## In3AlN4 (space group Cm)
HSE06 results
cell volume V: 225.1 Å³
number of atoms in the cell: 16

## tetragonal MnPtNi6 (space group P4/mmm)
MACE-MPA-0 (machine-learned potential) results
conventional cell volume: 94.53 Å³
number of atoms in the cell: 8